{"formula": "Cl1 F4 Ge2 I1 K2", "sg": "Pm, monoclinic", "xc": "DFT (r2SCAN)", "ΔEf [eV/atom]": -2.15}